Computed values

Y2RuNiGa4 (No. 38), neutral H interstitial, 32-atom cell, from the pure elements by PET-OMat-S (machine-learned potential) => E_form -0.19 eV
beta-Sr2SiO4 (No. 14), neutral vacant O site, site 4e at 0.29 0.0 0.57, O-rich by r²SCAN => E_form 6.06 eV
Ir6Sn5B2 (No. 189), neutral vacant Ir site, Ir-rich by r²SCAN => E_form 1.34 eV
ScTaFe4 (F-43m), neutral C interstitial, 24-atom cell, from the pure elements by r2SCAN+rVV10 (remark: doubtful: it includes the strain energy of another functional's geometry) => E_form 0.99 eV